Simulation summary

r²SCAN+D3 gives orthorhombic Ba2HfSe4 [Cmce, No. 64] a magnetic moment of 0.0 μB/atom.
r²SCAN predicts that orthorhombic CsSH [Pnma, No. 62] has a magnetic moment of 0.0 μB/atom.
r²SCAN gives tetragonal RhIrP [P42/mmc, No. 131] a magnetic moment of 0.0 μB/atom.
r²SCAN gives cubic Ba2ScVO6 [Fm-3m, No. 225] a magnetic moment of 0.0 μB/atom.